Simulation summary

Na2Ag2Br3I (C2) by GGA-PBEsol -> unit-cell volume 529.0 Å³, number of formula units Z 2, volume per atom 33.06 Å³
rhombohedral AlTe (R-3m, No. 166) by r2SCAN+D3(BJ) -> unit cell volume (hexagonal axes) 376.1 Å³, number of formula units Z 6
monoclinic BeZrI6 (Cm, No. 8) by r²SCAN -> unit cell volume 657.8 Å³, number of formula units Z 2
Ta4Ru5Sn (P4/mmm) by r²SCAN -> conventional cell volume (10 atoms) 159.1 Å³
rhombohedral Cr2S3 (R-3, No. 148) by PET-OMat-S (machine-learned potential) -> conventional cell volume (hexagonal axes, Z = 6) 511.5 Å³
rhombohedral RuCo2Ni2Si10 (R3m, No. 160) by GGA-PBEsol -> conventional cell volume (hexagonal axes) 589.1 Å³, number of formula units Z 3
orthorhombic Pd2GeSi (Pmn21, No. 31) by GGA-PBE -> volume of the conventional unit cell 126.5 Å³, number of formula units Z 2
orthorhombic Sr2Ca3O5 (Immm, No. 71) by r²SCAN -> conventional cell volume 302.6 Å³, number of formula units Z 2
SnNb4Se8 (C2/m) by r2SCAN+rVV10 -> volume of the unit cell (26 atoms) 585.3 Å³, volume per atom 22.51 Å³
tetragonal LaLuO2Te (I4mm, No. 107) by r2SCAN+rVV10 -> conventional cell volume 199.3 Å³, number of formula units Z 2
triclinic SrSn3O7 (P-1, No. 2) by r²SCAN -> conventional cell volume 274.8 Å³, number of formula units Z 2
Hg6TeS2Se3 (C2) by Stillinger-Weber (force field) -> volume of the unit cell (Z = 2) 670.1 Å³
orthorhombic Sr2PdO3 (Immm, No. 71) by HSE -> unit cell volume (12 atoms) 180.2 Å³
tetragonal Zn2GeSiAs4 (I-4, No. 82) by GGA-PBEsol -> volume of the conventional unit cell (16 atoms) 349.1 Å³, volume per atom 21.82 Å³
hexagonal Ba4Pt2AuZn (P-6m2, No. 187) by vdW-DF3-opt1 -> cell volume 295.8 Å³, number of atoms in the cell 8
lithiophilite (LiMnPO4) by HSE -> unit cell volume (28 atoms) 302.1 Å³, volume per atom 10.79 Å³